compound & space group & method & binding energy of the first direct exciton [eV] & optical gap (lowest bright exciton) [eV] & real part of the complex refractive index at 589 nm with excitonic effects \\
\hline
corundum-type Mg4Ta2O9 & P-3c1 & HSE06+BSE & 1.055 & 5.116 & 1.998 \\